Compound & Symmetry & Theory & Remark & Magnetic moment per formula unit [μB] \\
\hline
B4 Fe1 Mn4 Ni1 & C2/m, no. 12 & revPBE & another spin order may be lower & 10.33 \\
LaIr & Cmcm & DFT (PBE) & - & 0.00 \\
C7 Mg1 & Cmmm, no. 65 & DFT (r2SCAN) & - & 0.00 \\
S1 Ti2 Zr1 & Cmc2₁, no. 36 & DFT (r2SCAN) & - & 0.00 \\
CsTiCl3 & P63/mmc & DFT (r2SCAN) & - & 0.00 \\
B4 Fe2 Ta1 & Immm, no. 71 & MS-B86bl & other calculations of this phase find no net moment & 2.10 \\
Au2 Ru1 Se3 & P6₃/mmc, no. 194 & r2SCAN+rVV10 & - & 0.00 \\
tin tungstate (SnWO₄) & P2/c, no. 13 & r2SCAN+U & - & 0.00 \\
SrYF5 & C2/c & DFT (r2SCAN) & - & 0.00 \\
Cd1 Hg2 Mg1 Te4 & I4̄, no. 82 & hybrid DFT (HSE06) & - & 0.00 \\
Ni1 O24 Ti11 & Pmmm, no. 47 & r2SCAN+U & - & 0.00 \\
Cs3(TeO3)Cl & P3m1 & r2SCANh & - & 0.00 \\
Ca1 Cd1 S2 & P4/mmm, no. 123 & hybrid DFT (HSE06) & - & 0.00 \\
As2 Co2 Zr1 & P4/nmm, no. 129 & DFT (r2SCAN) & another spin order may be lower & 0.70 \\
skutterudite-type NiSb₃ & - & DFT (r2SCAN) & - & 0.00 \\
RbVN2 & Pbca & r2SCAN+rVV10 & - & 0.00 \\